Computed values

GdHO (F-43m) by hybrid DFT (HSE06) => calculated smallest direct gap 4.88 eV